{"formula": "Cu2FeO4", "sg": "I4_1/amd", "xc": "r2SCAN+U", "permittivity at 633 nm (ε1)": 7.1, "permittivity at 633 nm (ε2)": 2.0}
{"formula": "Zr2V4Al3N3", "sg": "C2/c", "xc": "DFT (r2SCAN)", "field gradient Vzz (Zr) [×10²¹ V/m²]": 0.46, "field gradient's asymmetry (Zr)": 0.32, "quadrupole coupling size (Zr) [MHz]": 1.98, "highest NQR line (Zr) [MHz]": 0.581}
{"formula": "SrPt3O6", "sg": "Cmmm", "xc": "DFT (r2SCAN)", "distance to the next valence band [eV]": 0.22}
{"formula": "PbSi3C2Ge2", "sg": "P-4m2", "xc": "DFT (PBEsol)", "computed band gap [eV]": 0.00}
{"formula": "a-Sn0.62In0.21Ga0.17O1.81", "xc": "r2SCAN+rVV10", "remark": "a learned potential made the glass; this method failed its lab check; its conductivities tend to be low", "Allen-Feldman thermal conductivity (100 K) [W/(m K)]": 0.451, "Allen-Feldman thermal conductivity (150 K) [W/(m K)]": 0.604, "Allen-Feldman thermal conductivity (200 K) [W/(m K)]": 0.710, "Allen-Feldman thermal conductivity (250 K) [W/(m K)]": 0.785, "Allen-Feldman thermal conductivity (400 K) [W/(m K)]": 0.902, "Allen-Feldman thermal conductivity (500 K) [W/(m K)]": 0.937}
{"formula": "Zn2InSn2", "sg": "P4/mbm", "xc": "DFT (r2SCAN)", "width of hyperbolic range [eV]": 0.00, "mean interband ε2 from 800 to 2500 nm": 108}
{"formula": "PdInSb4", "sg": "P4/mmm", "case": "on the lattice of PdAgSb4", "xc": "TM", "density of states within about 0.2 eV of the Fermi level [states/eV per atom]": 0.532}
{"formula": "RbK4CuAs2", "sg": "P6_3/mmc", "xc": "r2SCAN+rVV10", "energy above hull [meV/atom]": 1, "cohesive energy [eV/atom]": 2.30, "density [g/cm³]": 2.85}
{"formula": "Sr2LaNbO6", "sg": "C2/m", "xc": "DFT (PBEsol)", "bulk modulus [GPa]": 132}
{"formula": "Am2Zr7O16", "sg": "R-3", "xc": "DFT (r2SCAN)", "site moments (Am) [μB]": 6.14}
{"formula": "La3Au3Zn8", "sg": "C2/m", "xc": "DFT (r2SCAN)", "permittivity at 633 nm (ε1)": -7.3, "permittivity at 633 nm (ε2)": 22}
{"formula": "Ba2TiO4", "sg": "P21/c", "case": "K on Ba's site, site 4e at 0.31 0.16 0.07", "xc": "r2SCAN with HSE06 band edges", "zero phonon line (electron capture at charge 0) [eV]": 4.64, "relaxation energy (electron capture at charge 0) [eV]": 1.28, "mean phonon energy (electron capture at charge 0) [meV]": 58, "lower bound on the Huang Rhys factor (electron capture at charge 0)": 22.0, "classical barrier to nonradiative capture (electron capture at charge 0) [eV]": 2.21, "emission peak if radiative (electron capture at charge 0) [eV]": 3.36}
{"formula": "Mg2InPN4", "sg": "Pmn2_1", "case": "aluminum-on-magnesium substitution (AlMg)", "xc": "hybrid DFT (HSE06)", "transition level above valence band (+1/0) [eV]": 3.17, "transition level below conduction band (+1/0) [eV]": 0.05}
{"formula": "Ta2VFe2CoSb3", "sg": "P3m1", "xc": "DFT (r2SCAN)", "density [g/cm³]": 10.31, "energy above competing phases [meV/atom]": 52, "cohesive energy [eV/atom]": 4.88, "states at Fermi level [per eV per atom]": 0.54}
{"formula": "β-LuAlB4", "xc": "DFT (r2SCAN)", "mean Bader basin volume (Lu) [Å³]": 12.3, "mean Bader basin volume (Al) [Å³]": 4.5, "mean Bader basin volume (B) [Å³]": 10.4}
{"formula": "cristobalite-like BPO4", "case": "vacancy on the oxygen sublattice (VO), in the growth that favours it most", "xc": "r2SCAN with HSE06 band edges", "remark": "further charges may be stable", "formation energy with Fermi level in mid gap [eV]": 1.35}
{"formula": "Bi2MgTe4", "sg": "R-3m", "xc": "hybrid DFT (HSE06)", "electronic permittivity": 15.6, "refractive index": 3.95, "birefringence": 0.536, "reflectance below the gap": 0.355, "electronic polarisability [Å³ per formula unit]": 45.2}
{"formula": "Zn2SSe", "sg": "I-42d", "case": "+1% biaxial strain in the (110) plane, other dimensions held", "xc": "r2SCAN+D4", "energy relative to the unstrained cell [meV/atom]": 2.229, "mean in-plane stress, positive in tension [GPa]": 1.670}
{"formula": "ScCN2F", "sg": "Cmcm", "xc": "PET-OMAD-S (machine-learned potential)", "shear modulus (Hill average) [GPa]": 50.52, "Young's modulus (Hill average) [GPa]": 126.1, "Poisson's ratio (Hill average)": 0.248, "longitudinal speed of sound in a polycrystal [km/s]": 6.700, "transverse speed of sound in a polycrystal [km/s]": 3.880, "elastic Debye temperature [K]": 589.5}
{"formula": "tin(100) on top of zircon-structured hafnium silicate (100)", "xc": "r2SCAN+rVV10 with HSE06 band edges", "electron barrier [eV]": 2.64}
{"formula": "LiAg2AlF6", "sg": "Fm-3m", "xc": "DFT (PBEsol)", "formation energy [eV/atom]": -2.37}
{"formula": "BaCaGe", "sg": "Pnma", "xc": "r2SCAN + SOC", "remark": "The undoped crystal's own electrons and holes change the coefficient by 10 μV/K or more up to 10¹⁹ per cm³ at 600 K and up to 10²⁰ at 900 K, and the second set's often at heavier doping and lower temperature too. Those values, of which some even have their sign reversed, hang on the gap, and on giving electrons and holes the same relaxation time. r2SCAN usually makes a gap too narrow. HSE06 gives these bands a gap of 0.68 eV", "undoped Seebeck coefficient (a, 300 K) [μV/K]": -174, "undoped Seebeck coefficient (b, 300 K) [μV/K]": -352, "undoped Seebeck coefficient (b, 600 K) [μV/K]": -242, "undoped Seebeck coefficient (b, 900 K) [μV/K]": -195}
{"formula": "LaMn3Si2", "sg": "C2/m", "xc": "DFT (r2SCAN)", "bulk modulus [GPa]": 80}
{"formula": "CuAu4Ga", "sg": "Cmmm", "xc": "DFT (r2SCAN)", "remark": "elastically unstable", "elastic constant (C44) [GPa]": 47.2, "elastic constant (C55) [GPa]": -1.4, "elastic constant (C66) [GPa]": 47.5}
{"formula": "LiSrPuSe3", "sg": "P21/m", "xc": "r2SCAN+rVV10 shifted to the HSE06 gap", "refractive index at 589 nm (at 31° from a)": 2.45, "refractive index at 589 nm (along b)": 2.75, "refractive index at 589 nm (at 44° from c)": 2.87}
{"formula": "TaV3O8", "sg": "C2", "xc": "r2SCAN+U", "volume [Å³/atom]": 10.5}
{"formula": "Sr3Au2Sn2", "sg": "C2/m", "xc": "DFT (r2SCAN)", "formation energy [eV/atom]": -0.78}
{"formula": "La2Co2Si", "sg": "R-3m", "case": "neutral interstitial lanthanum (La_i), 35-atom cell, from the pure elements", "xc": "TM", "remark": "doubtful: it includes the strain energy of another functional's geometry", "formation energy [eV]": 0.99}
{"formula": "a-Ga0.12Ge0.24Se0.64", "xc": "r2SCAN+rVV10", "remark": "a learned potential made the glass; this method failed its lab check; its conductivities tend to be low", "Allen-Feldman thermal conductivity at 300 K [W/(m K)]": 0.176, "thermal diffusivity at 300 K [mm²/s]": 0.130}
{"formula": "SrYSi4N7", "sg": "P6_3mc", "xc": "DD-r2SCANH with spin-orbit coupling", "excess of the least direct gap over the band gap by DD-r2SCANH [eV]": 0.16}
{"formula": "Li3UF6", "sg": "P4/nmm", "xc": "r2SCAN+U", "largest atomic moment [μB]": 2.44, "magnetisation [T]": 0.00, "lead of parallel spins over the best other order [meV per magnetic atom]": -1}
{"formula": "Ti2MnCu", "sg": "P4/mmm", "xc": "DFT (r2SCAN)", "electrons per atom (filled shells, Ti 3d)": 3.0, "band centre from the Fermi level (filled shells, Ti 3d) [eV]": -1.64, "electrons per atom (filled shells, Mn 3d)": 5.8, "band centre from the Fermi level (filled shells, Mn 3d) [eV]": -2.00, "electrons per atom (filled shells, Cu 3d)": 9.6, "band centre from the Fermi level (filled shells, Cu 3d) [eV]": -3.56}